Calculated properties

Formula, Space group, Method, Principal EFG component Vzz at the Na site [×10²¹ V/m²], EFG asymmetry parameter η at the Na site, Absolute value of eQV_zz/h at the sodium nucleus [MHz], Highest pure quadrupole resonance frequency of sodium [MHz], Principal EFG component Vzz at the Li site [×10²¹ V/m²], EFG asymmetry parameter η at the Li site
NaLiB2N2H10, P-1, r²SCAN+rVV10, 0.63, 0.78, 1.58, 0.865, -0.21, 0.41